Calculated properties

With r²SCAN with HSE06 band edges, we obtain for the Tb_Sr defect in NZP-type SrZr4(PO4)6 an unpaired electron count excluding 4f shells at charge +1 of 0.00 and an unpaired electron count excluding 4f shells at charge 0 of 1.
Calculations on the Nd_Na defect in Ruddlesden–Popper NaNdTiO4 (P4/nmm, #129) with r²SCAN with HSE06 band edges (remark: further charges may be stable; The perfect crystal gains by a distortion that a defect or a carrier set off in another calculation, so it is probably unstable at 0 K, and these numbers are for the undistorted form) yield an unpaired electron count excluding 4f shells at charge +2 of 0.00 and an unpaired electron count excluding 4f shells at charge +1 of 1.
With r²SCAN with HSE06 band edges, we obtain for the Nd_Na defect in Na2PtH6 (Fm-3m, #225) an unpaired electron count excluding 4f shells at charge +2 of 0.00 and an unpaired electron count excluding 4f shells at charge +1 of 1.
With r²SCAN+rVV10 with HSE06 band edges, we obtain for the Ho_K defect in Rb2K2OI2 (I4/mmm, #139) (remark: further charges may be stable) an unpaired electron count excluding 4f shells at charge +2 of 0.00, an unpaired electron count excluding 4f shells at charge +1 of 1 and an unpaired electron count excluding 4f shells at charge 0 of 0.00.